Computed values

LaRhAs in P63/mmc, no. 194
functional: rev-vdW-DF2
energy of formation: -1.08 eV per atom

Ti6Fe5Ir in Cmmm, 193Ir Mössbauer spectrum
functional: r2SCAN
isomer shift against Ir metal (Ir): 2.28 mm/s

BiAlS3 in P21/c, no. 14, n-type conduction
functional: HSE06 with spin–orbit coupling
Seebeck coefficient at 300 K (doping 1e+18 per cm³): -652 μV/K
Seebeck coefficient at 300 K (doping 1e+19 per cm³): -454 μV/K
Seebeck coefficient at 300 K (doping 1e+20 per cm³): -258 μV/K
Seebeck coefficient at 300 K (doping 1e+21 per cm³): -83 μV/K

SrGa2Sb2O7 in R32, no. 155, (0001) surface plane, top layer half a plane of Sr, then 3 O, from the bulk band edges
functional: HSE06
surface electron affinity: 0.92 eV

HfTa2W8 in C2/m, no. 12, ε = +1.5% along [001], all other strain components zero
functional: r2SCAN
density of states within about 0.4 eV of the Fermi level: 0.509 states/eV per atom
energy relative to the unstrained cell: 4.687 meV/atom
uniaxial stress, positive in tension: 5.994 GPa

CuMgZnF6 in P42nm, no. 102, (100) surface plane, top layer 3 F, then CuMgZn, from the bulk band edges
functional: r2SCAN
surface ionization energy: 7.28 eV

Sc2Cu2Zn in Immm
functional: r2SCAN
interband ε2 (3 eV): 6.9
interband ε2 (5 eV): 9.0

amorphous Sr0.42Si0.37Al0.21O0.784N0.461
functional: HSE06
remark: a learned potential made the glass
calculated gap with tail states: 3.556 eV

Ba3Sb2O8 in R-3m, no. 166
functional: r2SCAN
calculated least direct gap with spin-orbit coupling: 3.62 eV

ZnAlAsS in R3m, +3% biaxial strain in the (10-10) plane, other dimensions held
functional: PBEsol
energy relative to the unstrained cell: 19.34 meV/atom
mean in-plane stress, positive in tension: 4.602 GPa

NaYAs2O7 in C2, no. 5
functional: r2SCAN shifted to the HSE06 gap
refractive index at 589 nm (at 21° from a): 1.69
refractive index at 589 nm (at 33° from c): 1.70
refractive index at 589 nm (along b): 1.71

ScZrRuIn in P4mm
functional: OFR2
remark: doubtful: it includes the strain energy of another functional's geometry
energy of formation: -0.55 eV per atom

Pd3Pt3In2 in Pmmm, no. 47
functional: r2SCAN
mean Bader charge (Pd): -0.17 e
mean Bader charge (Pt): -0.50 e
mean Bader charge (In): 1.01 e

CaGa2S4 in Fddd, no. 70, S self-interstitial
functional: r2SCAN with HSE06 band edges
zero phonon line (electron capture at charge +2): 2.94 eV
relaxation energy (electron capture at charge +2): 1.42 eV
emission peak if radiative (electron capture at charge +2): 1.52 eV
emission width at 300 K (electron capture at charge +2): 0.66 eV

LiMg2MnO4 in I-4m2, no. 119
functional: HSE06
calculated band gap: 0.00 eV

Zr3TiO in Pm-3m, no. 221
functional: PBEsol
density of states within about 0.2 eV of the Fermi level: 0.839 states/eV per atom
shear modulus (Hill average): 73.47 GPa
Young's modulus (Hill average): 188.3 GPa
elastic constant C11: 237.2 GPa
elastic constant C12: 96.78 GPa
elastic constant C44: 75.74 GPa

EuFe2Cl8 in P2/c
functional: r2SCAN+U+rVV10
distance to the next valence band of its spin: 0.00 eV

PbUO4 in Pbcm
functional: r2SCAN
hole Frohlich coupling: 2.86
hole polaron binding: 129 meV
hole polaron mass: 1.7 m_e
mean longitudinal polar phonon: 44 meV

BaEu2PdO5 in P4/mbm, at 300 K
functional: r2SCAN
lattice thermal conductivity: 2.2 W/(m K)
isotopically pure lattice thermal conductivity: 2.2 W/(m K)
lattice thermal conductivity in 100 nm grains: 1.9 W/(m K)
lattice thermal diffusivity: 0.90 mm²/s
isochoric heat capacity: 2.46 MJ/(m³ K)
heat capacity weighted anharmonic linewidth percent of frequency: 3.6

Cs2ZnGe3Te8 in P212121, no. 19
functional: revTPSS
energy of formation: -0.42 eV per atom

B5PBi2Sb2 in I-4m2, no. 119
functional: HSE06
remark: doubtful
calculated smallest direct gap: 0.324 eV

BaGa2Cl8 in P2/c, no. 13
functional: r2SCAN+rVV10
hole density of states mass: 6.5 m_e
effective density of valence states at 300 K: 4.2e+20 per cm³
distance to the next valence band: 0.00 eV

amorphous In2O3, V on In's site, mean over sites
functional: HSE06
remark: this method missed its lab check; a learned potential made the glass
vertical level above valence band (charge +1 to +2): 0.57 eV
vertical level below conduction band (charge +1 to +2): 1.55 eV
vertical level above valence band (charge 0 to +1): 1.18 eV
vertical level below conduction band (charge 0 to +1): 0.94 eV

Pd2AgAl in P4/mmm, no. 123
functional: LDA
volume: 14.3 Å³ per atom